{"compound": "ilmenite-type ZnSnO3", "method": "r²SCAN", "shear modulus [GPa]": 47.9, "Young's modulus [GPa]": 131, "Poisson ratio": 0.37, "density [g/cm³]": 6.76, "hydrostatic bulk modulus [GPa]": 166, "universal anisotropy index": 3.4}
{"compound": "Ba2Cu3", "space_group": "R-3m", "method": "r²SCAN", "shear modulus [GPa]": 14.2, "Young's modulus [GPa]": 36.9, "Poisson ratio": 0.30, "density [g/cm³]": 5.38, "hydrostatic bulk modulus [GPa]": 30.6, "universal anisotropy index": 0.64}
{"compound": "Co6Zn2CN", "space_group": "P4/mmm", "method": "r²SCAN", "shear modulus [GPa]": 102, "Young's modulus [GPa]": 265, "Poisson ratio": 0.30, "density [g/cm³]": 8.22, "hydrostatic bulk modulus [GPa]": 221, "universal anisotropy index": 0.41}
{"compound": "NbC6", "space_group": "R-3m", "method": "r²SCAN", "shear modulus [GPa]": 171, "Young's modulus [GPa]": 419}
{"compound": "CuSb", "space_group": "P63/mmc", "method": "r²SCAN", "shear modulus [GPa]": 29, "Young's modulus [GPa]": 78}
{"compound": "MgZr2O2N2", "space_group": "F-43m", "method": "r²SCAN", "shear modulus [GPa]": 86, "Young's modulus [GPa]": 218}
{"compound": "Cu4GeSi3O12", "space_group": "Pmm2", "method": "r2SCAN+U+rVV10", "shear modulus [GPa]": 31, "Young's modulus [GPa]": 80}
{"compound": "Y4Ni3Al16", "space_group": "P4/mmm", "method": "r²SCAN", "shear modulus [GPa]": 69, "Young's modulus [GPa]": 168}